With r2SCAN, we obtain for a (1 0 0) slab of Bi3In5S12 (bismuth indium sulfide) in C2/m (S termination above S and In, from the bulk band edges) a surface electron affinity of 4.9 eV.